| Formula | Space group | Functional | Remark | B/G | Longitudinal elastic wave velocity (vl) [km s⁻¹] | Shear wave velocity [km s⁻¹] | Average acoustic velocity [km s⁻¹] | Debye temperature (ΘD) [K] | Amorphous limit of the lattice thermal conductivity [W/m·K] | experimental value |
|---|---|---|---|---|---|---|---|---|---|---|
| BaGe₄O₉ | P321 | r2SCAN | - | 2.01 | 5.68 | 3.10 | 3.46 | 435 | 1.2 | - |
| Hf₆NiP₂ | P6̄2m | r2SCAN | metallic, and in good metals electrons carry most of the heat | 1.74 | 4.67 | 2.66 | 2.96 | 336 | 0.81 | - |
| Zn₂SiO₄-IV | - | r2SCAN | - | 2.67 | 6.28 | 3.14 | 3.52 | 464 | 1.4 | Zn2SiO4 (willemite, R-3): Debye temperature = 815 K (298 K, calorimetric, effective value from heat capacity at room temperature) |
| C9H11BO4 | P-1 | r²SCAN+rVV10 | - | 1.98 | 4.14 | 2.27 | 2.53 | 370 | 1.2 | - |
| Sr₃AlAs₃ | Cmce | r²SCAN+rVV10 | - | 1.80 | 4.42 | 2.49 | 2.77 | 270 | 0.56 | - |
| Ca5InGa2 | I4/mcm | r2SCAN | metallic, and in good metals electrons carry most of the heat | 1.58 | 4.37 | 2.56 | 2.84 | 271 | 0.54 | - |
| TiRuRhGa | F-43m | r2SCAN | - | 1.88 | 6.39 | 3.56 | 3.97 | 492 | 1.3 | - |
| CaAg₂F₄ | Cmmm | r2SCAN | - | 3.65 | 3.47 | 1.55 | 1.75 | 202 | 0.55 | - |
| LaSc₄Cu₅ | P4/mmm | r2SCAN | metallic, and in good metals electrons carry most of the heat | 2.22 | 4.86 | 2.58 | 2.89 | 327 | 0.81 | - |
| TiFeSb | F-43m | r2SCAN | metallic, and in good metals electrons carry most of the heat | 1.57 | 5.20 | 3.05 | 3.39 | 385 | 0.92 | - |
| CaSc₂S₄ | Cmcm | r2SCAN | - | 1.82 | 6.76 | 3.81 | 4.24 | 459 | 1.1 | - |
| SrVSbO₆ | P3̄1c | r2SCAN | - | 2.39 | 5.81 | 3.01 | 3.37 | 420 | 1.2 | - |
| Cu5Sb | Cmmm | r2SCAN | metallic, and in good metals electrons carry most of the heat | 3.13 | 4.52 | 2.14 | 2.41 | 302 | 0.87 | - |
| Sr₈ZnAl₂ | C2/m | r2SCAN | metallic, and in good metals electrons carry most of the heat | 1.57 | 3.31 | 1.94 | 2.15 | 188 | 0.34 | - |
| C3H5N5O | P21/c | r²SCAN+rVV10 | - | 2.16 | 4.73 | 2.53 | 2.83 | 405 | 1.3 | - |
| Hf2RhAg3 | P4mm | r2SCAN | metallic, and in good metals electrons carry most of the heat | 3.71 | 4.02 | 1.79 | 2.02 | 230 | 0.62 | - |
| YMgCu₂Ge₂ | P3̄m1 | r2SCAN | metallic, and in good metals electrons carry most of the heat | 1.61 | 5.23 | 3.05 | 3.38 | 391 | 0.95 | - |
| Cr₂Te₄O₁₁ | P2₁/c | r²SCAN+U | - | 1.64 | 4.57 | 2.65 | 2.94 | 354 | 0.90 | - |
| Ru2Zn6Ga | C2/m | r2SCAN | metallic, and in good metals electrons carry most of the heat | 2.75 | 4.78 | 2.37 | 2.66 | 330 | 0.92 | - |
| CH₃O₃PSn | P2₁/c | r²SCAN+rVV10 | - | 1.53 | 3.26 | 1.93 | 2.14 | 276 | 0.74 | - |
| NiPt₄Ga | Cmmm | r2SCAN | metallic, and in good metals electrons carry most of the heat | 3.12 | 4.39 | 2.08 | 2.34 | 287 | 0.81 | - |
| Ca₂Ag₂Ge | C2/c | r2SCAN | metallic, and in good metals electrons carry most of the heat | 2.81 | 3.89 | 1.91 | 2.15 | 225 | 0.53 | - |
| SrZnBiSb | I4/mmm | r²SCAN+rVV10 | metallic, and in good metals electrons carry most of the heat | 1.67 | 3.28 | 1.90 | 2.10 | 205 | 0.42 | - |
| Y5Zr4Co4 | I4/m | r2SCAN | metallic, and in good metals electrons carry most of the heat | 1.97 | 4.49 | 2.47 | 2.75 | 291 | 0.66 | - |
| GaSnO(BO3) | Pnma | r2SCAN | - | 1.64 | 5.59 | 3.24 | 3.60 | 467 | 1.3 | - |
| SrY3S4 | Cmmm | r2SCAN | metallic, and in good metals electrons carry most of the heat | 1.64 | 5.90 | 3.42 | 3.79 | 401 | 0.89 | - |
| RbSm₂CuS₄ | Cmcm | r2SCAN | - | 1.73 | 4.48 | 2.56 | 2.84 | 291 | 0.63 | - |
| Y6AgS4 | Cmcm | r2SCAN | metallic, and in good metals electrons carry most of the heat | 1.90 | 5.33 | 2.96 | 3.30 | 345 | 0.77 | - |
| BaCa₃Cu | Pm3̄m | r2SCAN | metallic, and in good metals electrons carry most of the heat | 1.50 | 3.76 | 2.23 | 2.47 | 215 | 0.39 | - |
| Mg₂VNi₉ | P4/mmm | r2SCAN | metallic, and in good metals electrons carry most of the heat | 1.89 | 6.23 | 3.47 | 3.86 | 511 | 1.4 | - |
| post-aragonite BaCO₃ | - | r2SCAN | - | 2.89 | 4.47 | 2.17 | 2.44 | 307 | 0.87 | - |
| La₂RhIr₃P₄ | P4̄m2 | r2SCAN | metallic, and in good metals electrons carry most of the heat | 2.26 | 5.13 | 2.71 | 3.03 | 350 | 0.89 | - |